[MACE-MPA-0 (machine-learned potential)] Cd2In2O5 (R3m, rhombohedral): softest optical mode frequency at q = 0 (negative if unstable) = 38.84 cm⁻¹